ZnIn2SnSb4 in I-42m, #121, conduction electrons by HSE06 + spin-orbit coupling -> Seebeck coefficient α for a doping density of 1e+18/cm³ at 600 K -196 μV/K, Seebeck coefficient α for a doping density of 1e+19/cm³ at 600 K -156 μV/K, Seebeck coefficient α for a doping density of 1e+20/cm³ at 600 K -100 μV/K
scheelite-type HfSiO4 in I41/a, #88, conduction electrons by r2SCAN + spin-orbit coupling (remark: The electrons are so heavy that they may hop rather than move in bands, which the calculation assumes) -> Seebeck coefficient α for a doping density of 1e+18/cm³ at 600 K -843 μV/K, Seebeck coefficient α for a doping density of 1e+19/cm³ at 600 K -644 μV/K, Seebeck coefficient α for a doping density of 1e+20/cm³ at 600 K -446 μV/K, Seebeck coefficient α for a doping density of 1e+21/cm³ at 600 K -247 μV/K
BaSr3Ti4O12 in P4/mmm, #123, hole transport by HSE06 + spin-orbit coupling -> Seebeck coefficient α for a doping density of 1e+18/cm³ at 600 K 794 μV/K, Seebeck coefficient α for a doping density of 1e+19/cm³ at 600 K 596 μV/K, Seebeck coefficient α for a doping density of 1e+20/cm³ at 600 K 398 μV/K, Seebeck coefficient α for a doping density of 1e+21/cm³ at 600 K 206 μV/K
MgCdZn2S4 in I-42m, electrons by HSE06 + spin-orbit coupling -> Seebeck coefficient α for a doping density of 1e+18/cm³ at 600 K -388 μV/K, Seebeck coefficient α for a doping density of 1e+19/cm³ at 600 K -200 μV/K, Seebeck coefficient α for a doping density of 1e+20/cm³ at 600 K -64 μV/K
BaSrOTe in P4/nmm, electrons by HSE06 + spin-orbit coupling -> Seebeck coefficient α for a doping density of 1e+18/cm³ at 600 K -477 μV/K, Seebeck coefficient α for a doping density of 1e+19/cm³ at 600 K -282 μV/K, Seebeck coefficient α for a doping density of 1e+20/cm³ at 600 K -112 μV/K
K2PtC2 in P-3m1, #164, conduction electrons by r2SCAN + spin-orbit coupling (remark: The undoped crystal's own electrons and holes change the coefficient by 10 μV/K or more up to 10¹⁸ per cm³ at 600 K and up to 10¹⁹ at 900 K, and the second set's often at heavier doping and lower temperature too. Those values hang on the gap, and on giving electrons and holes the same relaxation time. r2SCAN usually makes a gap too narrow. HSE06 gives these bands a gap of 1.32 eV) -> Seebeck coefficient α for a doping density of 1e+18/cm³ at 600 K -555 μV/K, Seebeck coefficient α for a doping density of 1e+19/cm³ at 600 K -370 μV/K, Seebeck coefficient α for a doping density of 1e+20/cm³ at 600 K -185 μV/K, Seebeck coefficient α for a doping density of 1e+21/cm³ at 600 K -57 μV/K
CuSnSeF in P4/nmm, #129, hole transport by r2SCAN + spin-orbit coupling (remark: The undoped crystal's own electrons and holes change the coefficient by 10 μV/K or more up to 10¹⁸ per cm³ at 600 K and up to 10¹⁹ at 900 K, and the second set's often at heavier doping and lower temperature too. Those values, of which some even have their sign reversed, hang on the gap, and on giving electrons and holes the same relaxation time. r2SCAN usually makes a gap too narrow. HSE06 gives these bands a gap of 1.23 eV) -> Seebeck coefficient α for a doping density of 1e+18/cm³ at 600 K 674 μV/K, Seebeck coefficient α for a doping density of 1e+19/cm³ at 600 K 518 μV/K, Seebeck coefficient α for a doping density of 1e+20/cm³ at 600 K 320 μV/K, Seebeck coefficient α for a doping density of 1e+21/cm³ at 600 K 128 μV/K
Sr3YRhO6 in R-3c, #167, conduction electrons by HSE06 + spin-orbit coupling -> Seebeck coefficient α for a doping density of 1e+18/cm³ at 600 K -821 μV/K, Seebeck coefficient α for a doping density of 1e+19/cm³ at 600 K -622 μV/K, Seebeck coefficient α for a doping density of 1e+20/cm³ at 600 K -424 μV/K, Seebeck coefficient α for a doping density of 1e+21/cm³ at 600 K -228 μV/K
ordered Sr0.8Ca0.2F2 in I4/m, #87, hole transport by HSE06 + spin-orbit coupling -> Seebeck coefficient α for a doping density of 1e+18/cm³ at 600 K 883 μV/K, Seebeck coefficient α for a doping density of 1e+19/cm³ at 600 K 685 μV/K, Seebeck coefficient α for a doping density of 1e+20/cm³ at 600 K 487 μV/K, Seebeck coefficient α for a doping density of 1e+21/cm³ at 600 K 293 μV/K
SrGa2O4 in P21/c, #14, conduction electrons by r2SCAN + spin-orbit coupling -> Seebeck coefficient α for a doping density of 1e+18/cm³ at 600 K -458 μV/K, Seebeck coefficient α for a doping density of 1e+19/cm³ at 600 K -264 μV/K, Seebeck coefficient α for a doping density of 1e+20/cm³ at 600 K -100 μV/K
C5H5N2NaO4 in P-1, #2, conduction electrons by HSE06 + spin-orbit coupling (remark: The electrons are so heavy that they may hop rather than move in bands, which the calculation assumes) -> Seebeck coefficient α for a doping density of 1e+18/cm³ at 600 K -771 μV/K, Seebeck coefficient α for a doping density of 1e+19/cm³ at 600 K -573 μV/K, Seebeck coefficient α for a doping density of 1e+20/cm³ at 600 K -374 μV/K, Seebeck coefficient α for a doping density of 1e+21/cm³ at 600 K -173 μV/K
ZnMoO4 in P2/c, #13, hole transport by r2SCAN + spin-orbit coupling -> Seebeck coefficient α for a doping density of 1e+18/cm³ at 600 K 815 μV/K, Seebeck coefficient α for a doping density of 1e+19/cm³ at 600 K 617 μV/K, Seebeck coefficient α for a doping density of 1e+20/cm³ at 600 K 418 μV/K, Seebeck coefficient α for a doping density of 1e+21/cm³ at 600 K 221 μV/K
Ba7In2Se6F8 in C2/m, #12, conduction electrons by r2SCAN + spin-orbit coupling -> Seebeck coefficient α for a doping density of 1e+18/cm³ at 600 K -522 μV/K, Seebeck coefficient α for a doping density of 1e+19/cm³ at 600 K -325 μV/K, Seebeck coefficient α for a doping density of 1e+20/cm³ at 600 K -140 μV/K
columbite-type ZnV2O6, hole transport by HSE06 + spin-orbit coupling -> Seebeck coefficient α for a doping density of 1e+18/cm³ at 600 K 816 μV/K, Seebeck coefficient α for a doping density of 1e+19/cm³ at 600 K 618 μV/K, Seebeck coefficient α for a doping density of 1e+20/cm³ at 600 K 420 μV/K, Seebeck coefficient α for a doping density of 1e+21/cm³ at 600 K 227 μV/K
Ba4PtTi2O10 in Cmce, #64, hole transport by HSE06 + spin-orbit coupling (remark: The holes are so heavy that they may hop rather than move in bands, which the calculation assumes) -> Seebeck coefficient α for a doping density of 1e+18/cm³ at 600 K 753 μV/K, Seebeck coefficient α for a doping density of 1e+19/cm³ at 600 K 555 μV/K, Seebeck coefficient α for a doping density of 1e+20/cm³ at 600 K 356 μV/K, Seebeck coefficient α for a doping density of 1e+21/cm³ at 600 K 151 μV/K
BiSc3S6 in P21/m, electrons by HSE06 + spin-orbit coupling -> Seebeck coefficient α for a doping density of 1e+18/cm³ at 600 K -624 μV/K, Seebeck coefficient α for a doping density of 1e+19/cm³ at 600 K -426 μV/K, Seebeck coefficient α for a doping density of 1e+20/cm³ at 600 K -233 μV/K, Seebeck coefficient α for a doping density of 1e+21/cm³ at 600 K -68 μV/K